{"compound": "Sr2Ni4SbAs3", "space_group": "P-4m2, No. 115", "method": "r2SCAN meta-GGA", "ε″ (interband, 3 eV)": 7.3, "ε″ (interband, 5 eV)": 7.2}
{"compound": "LaAgSbO", "space_group": "P4/nmm", "method": "r2SCAN meta-GGA", "ε″ (interband, 3 eV)": 9.3, "ε″ (interband, 5 eV)": 7.4}